DFT results

When ordered Mg0.5Zn0.5S (Pmn2_1) is calculated with r²SCAN, the spontaneous electric polarisation (Ps) is 58.8 μC/cm2, the upper bound on the polarization switching barrier is 108 meV per atom, the potential-well depth of the polar phase (upper limit) is 108 meV per atom, the intrinsic coercive field Ec (upper bound) is 27.5 MV/cm and the nonpolar reference energy per atom above the polar state is 108 meV per atom.
We ran r²SCAN+rVV10 on LaSe3 (Cmcm) and found that its imaginary part of the interband dielectric function at 3 eV is 2.4 and its imaginary part of the interband dielectric function at 5 eV is 6.9.
When La3Ti2N6 (I4/mmm) is calculated with r²SCAN, the 5d orbital population per La atom (occupied states) is 1.3, the DOS-weighted average of E − EF over occupied La 5d states is -2.33 eV, the 4f orbital population per La atom (occupied states) is 0.2, the DOS-weighted average of E − EF over occupied La 4f states is -1.49 eV, the 3d orbital population per Ti atom (occupied states) is 2.2 and the DOS-weighted average of E − EF over occupied Ti 3d states is -2.57 eV.
When a (10-10)-oriented surface of stronadelphite (Sr5(PO4)3F) (SrO2-terminated, with Sr2O beneath, from the bulk band edges) is calculated with HSE06, the surface EA is -0.22 eV.
When RbTlZnI4 (P2_1/m) is calculated with r²SCAN+rVV10, the energy above the hull (EAH) is 7 meV per atom, the energy of cohesion is 2.52 eV/atom, the mass density is 5.09 g/cc and the ΔEf with SOC is -0.961 eV/atom.
We ran r²SCAN+SOC on ScMn3C (Pm-3m) and found that its magnetic anisotropy constant K is -0.78 MJ/m³ and its magnetocrystalline anisotropy (MCA) is -0.11 meV per magnetic atom.
When MgVPt6 (P4/mmm) is calculated with r²SCAN, the shortest Pt–Pt distance is 2.72 Å, the shortest V–Pt bond length is 2.72 Å and the shortest Mg–Pt bond length is 2.76 Å.
When a neutral Sb vacancy in Ba6RhSb2 (P31m) (27-atom cell, from the pure elements) is calculated with HSE06 (remark: doubtful: it includes the strain energy of another functional's geometry), the ΔEf is 3.60 eV.
When hole transport in Zr3WN6 (Cmc2_1) is calculated with HSE06+SOC, the S at carrier concentration 1e+18 cm⁻³ and T = 600 K is 728 uV/K, the S at carrier concentration 1e+19 cm⁻³ and T = 600 K is 530 uV/K, the S at carrier concentration 1e+20 cm⁻³ and T = 600 K is 332 uV/K and the S at carrier concentration 1e+21 cm⁻³ and T = 600 K is 142 uV/K.
We ran r²SCAN on a (100)-oriented surface of vasilite (Pd16S7) (terminated by 3 S, with 2 Pd beneath) and found that its E_vac − EF is 5.68 eV.
When LaAu2Cd2 (Fmmm) is calculated with LDA, the DOS within ~0.4 eV of EF is 0.529 states/eV per atom.
We ran SevenNet-0+D3(BJ) (machine-learned potential) on Ti3TeO5 (P31m) and found that its Hill shear modulus is 16.15 GPa, its Hill-averaged Young's modulus is 42.85 GPa, its elastic stiffness c11 is 164.0 GPa, its elastic stiffness c12 is 60.50 GPa, its elastic stiffness c13 is 10.18 GPa and its elastic stiffness c33 is 27.66 GPa.
When a film of TaP (001) on Ge (111) is calculated with r²SCAN+rVV10, the minimum interfacial distance is 2.56 Å.
When F on the S site in ZnGa2S4 (P-42m) is calculated with r²SCAN with HSE06 band edges (remark: further charges may be stable), the ZPL energy for hole capture by the -1 charge state is 2.20 eV, the Franck–Condon shift for hole capture at charge -1 is 1.35 eV, the average vibrational quantum for hole capture by a center of charge -1 is 19 meV, the lower limit on the Huang–Rhys factor for hole capture by a center of charge -1 is 70.3, the classical hole capture barrier (q = -1) is 0.13 eV and the luminescence band maximum for radiative capture of a hole by the defect with charge -1 is 0.85 eV.
We ran r²SCAN+rVV10 on Li5MgSbTe2 (Imm2) and found that its elastic shear modulus is 22 GPa and its Young's modulus (Y) is 53 GPa.
When Ba2WS5 (I4mm) is calculated with r²SCAN+SOC (remark: The undoped crystal's own electrons and holes change the coefficient by 10 μV/K or more up to 10¹⁸ per cm³ at 600 K and up to 10¹⁹ at 900 K, and the second set's often at heavier doping and lower temperature too. Those values hang on the gap, and on giving electrons and holes the same relaxation time. r2SCAN usually makes a gap too narrow. HSE06 gives these bands a gap of 1.20 eV), the thermoelectric power of the undoped crystal at 600 K is 18 uV/K and the thermoelectric power of the undoped crystal at 900 K is 8 uV/K.
When In on Sn's site in rutile SnO2 (P42/mnm) is calculated with r²SCAN with HSE06 band edges (remark: further charges may be stable), the (-1/0) level relative to the valence band maximum is 0.85 eV and the (-1/0) level's depth below the conduction band minimum is 1.99 eV.
When RaMgPH (P3m1) is calculated with r²SCAN shifted to the HSE06 gap, the refractive index in the long-wavelength limit is 2.55, the ion-clamped dielectric constant is 6.52, the index of refraction at 589 nm is 2.81, the zero-frequency electronic birefringence Δn(0) is 0.057, the double refraction for 589 nm light is 0.077 and the V-number is 7.1.
When P on N's site next to interstitial N in wurtzite GaN (P63mc) is calculated with HSE06 (remark: P_N–N_i(+5) has rearranged away from the named sites; P_N–N_i(+5) may not be converged; the host may rearrange around P_N–N_i(+5); shallow levels aren't counted), the most positive stable net charge is 5 e.
When YbPtZn (Pnma) is calculated with r²SCAN, the imaginary part of the interband dielectric function at 3 eV is 11 and the imaginary part of the interband dielectric function at 5 eV is 5.4.
When Er3GaS6 (Cmc2_1) is calculated with r²SCAN, the hole Fröhlich coupling constant is 1.55, the hole polaron stabilization energy is 57 meV, the polaron mass for holes is 0.94 m_0 and the mean LO phonon frequency ωLO is 36 meV.
When a Te vacancy in CsNaTe (P4/nmm) is calculated with r²SCAN+rVV10 with HSE06 band edges (remark: further charges may be stable), the emission bandwidth at 300 K for electron capture by a center of charge +2 is 0.37 eV.
When the TiPd8 (001) surface (I4/mmm) (7.7 Å thick) is calculated with GGA-PBEsol, the E_vac − EF is 4.94 eV.
We ran r²SCAN shifted to the HSE06 gap+SOC on K3YBi2Se6 (C2/m) and found that its calculated absorption edge offset above Eg is 0.22 eV, its direct absorption onset at α = 10 μm⁻¹ is 2.23 eV, its optical absorption coefficient for vertical transitions at a wavelength of 589 nm is 0.88 per μm and its theoretical maximum power conversion efficiency of a 0.5 μm thick solar cell from direct absorption is 18.8 %.
When H on Te's site in alpha-GeTe (R3m) (in the growth that favours it most) is calculated with r²SCAN+rVV10 with HSE06 band edges, the formation energy at the VBM for charge state +1 is 2.47 eV.
We ran r²SCAN on the (10-11) surface of Cr2UO6 (P-31m) and found that its E_vac − E_VBM is 5.32 eV.
We ran HSE06+SOC on conduction-band electrons in Ca2(PO4)Cl (Pbcm) and found that its S at carrier concentration 1e+18 cm⁻³ and T = 900 K is -550 uV/K, its S at carrier concentration 1e+19 cm⁻³ and T = 900 K is -353 uV/K and its S at carrier concentration 1e+20 cm⁻³ and T = 900 K is -169 uV/K.
When the Ba7SrTi8O24 (100) surface (I4mm) is calculated with r²SCAN (remark: about 1.0 eV more on a face of like energy), the surface electron affinity at the semilocal level is 3.21 eV and the surface ionization potential (semilocal DFT) is 5.49 eV.
We ran r²SCAN+rVV10 on ReTe2 (P-1) and found that its mh* (DOS) is 1.5 m_0, its NV (300 K) is 4.6e+19 cm⁻³ and its energy separation ΔE to the next valence band is 0.28 eV.
We ran r²SCAN on Ag4Se2F (Cmcm) and found that its Ag 4d PDOS at EF (states/eV/Ag atom) is 0.11, its Se 4p PDOS at EF (states/eV/Se atom) is 0.43 and its F 2p PDOS at EF (states/eV/F atom) is 0.056.
When Ti6Zn2AlIn3 (I4mm) is calculated with r²SCAN, the enthalpy of formation is -0.27 eV/atom.
We ran GGA-PBEsol on TlAsF6 (R-3) and found that its atomic volume is 15.7 Å^3/atom.